LiSbF6 [No. 148] | DFT-r2SCAN | unit cell volume (hexagonal axes, 24 atoms) 305.3 Å³
BaAuPb3 [Cmmm] | DFT-r2SCAN | unit cell volume (20 atoms) 653.2 Å³
AgAsF4 [No. 65] | DFT-PBEsol | unit cell volume 187.6 Å³ | number of atoms in the cell 12 | volume per atom 15.63 Å³
GdMgAg2 [No. 225] | DFT-r2SCAN | unit cell volume 344.6 Å³ | number of formula units Z 4
Ag2Ni3As [R-3m] | MACE-MPA-0 (machine-learned potential) | unit cell volume (hexagonal axes) 249.8 Å³ | number of atoms in the cell 18 | volume per atom 13.88 Å³
Y2MgAl3 [No. 166] | DFT-r2SCAN | unit cell volume (hexagonal axes) 1153 Å³ | number of atoms in the cell 54 | volume per atom 21.35 Å³
Ti2Nb5 [No. 166] | BEEF-vdW | unit cell volume (hexagonal axes, 21 atoms) 375.3 Å³
Nb [No. 223] | SevenNet-l3i5 (machine-learned potential) | unit cell volume (8 atoms) 150.6 Å³ | volume per atom 18.83 Å³
Ca2PH [No. 156] | DFT-PBE | unit cell volume (Z = 1) 98.95 Å³ | volume per atom 24.74 Å³
AlB2 [No. 191] | HISS | unit cell volume 24.96 Å³ | number of atoms in the cell 3
Rb2SnSi3O9 [No. 176] | DFT-r2SCAN | unit cell volume 427.8 Å³ | number of atoms in the cell 30
triclinic CuWO4 [No. 2] | rVV10 | unit cell volume 138.8 Å³ | number of atoms in the cell 12
La4Ir3RhAu2 [Cm] | MACE-MPA-0 (machine-learned potential) | unit cell volume 475.0 Å³ | number of formula units Z 2
LaBiAl2O6 [No. 164] | MACE-MPA-0+D3(BJ) (machine-learned potential) | unit cell volume 131.3 Å³ | number of formula units Z 1
HfPd6Zn [No. 123] | mBEEF | unit cell volume 119.5 Å³ | number of formula units Z 1
BaYO(BO3) [Pnma] | DFT-HSE06 | unit cell volume 417.5 Å³ | number of formula units Z 4 | volume per atom 14.91 Å³
CsIBr2 [R-3m] | DFT-r2SCAN | unit cell volume (hexagonal axes, 12 atoms) 489.4 Å³
CaAl2GeO6 [No. 15] | DFT-r2SCAN | unit cell volume 489.2 Å³ | number of atoms in the cell 40
Fr4SeS5 [Cm] | TM | unit cell volume 697.4 Å³ | number of formula units Z 2 | volume per atom 34.87 Å³
TiCu8 [No. 139] | PET-OMAD-S (machine-learned potential) | unit cell volume 213.8 Å³ | number of formula units Z 2 | volume per atom 11.88 Å³
TiPt5Cd2 [P4/mmm] | DFT-r2SCAN | unit cell volume (Z = 1) 128.1 Å³
cubic RbPbI3 [No. 221] | PET-MAD-S 1.6 (machine-learned potential) | unit cell volume (5 atoms) 252.7 Å³
SnSiC2 [No. 115] | DFT-PBE | unit cell volume 52.74 Å³ | number of formula units Z 1
AgAuCuNbTe4 [No. 16] | HISS | unit cell volume 244.8 Å³ | number of formula units Z 1